According to r²SCAN+rVV10, KSn5Br11 [C2/m] has a volume of the unit cell (Z = 2) of 1128 Å³ and a volume per atom of 33.17 Å³. According to WC, tungsten(VI) oxide (WO3) [P4/nmm] has a volume of the unit cell (Z = 2) of 111.3 Å³. According to HISS, HfTi2V6Mn3 [Immm] has a volume of the unit cell of 323.1 Å³ and a number of formula units Z of 2. At the PBEsol level, In4PSb3 [Cm] shows a volume of the unit cell of 514.1 Å³ and a number of formula units Z of 2.